Simulation summary

Formula  Space group  Method  Result
HfTiSi2  P21/m  PET-OMAD-S (machine-learned potential)  unit cell volume 125.4 Å³; number of formula units Z 2
Rb2LaNb2O7Cl  P4/mmm  PBE0  volume of the conventional unit cell 228.0 Å³; number of formula units Z 1; volume per atom 17.54 Å³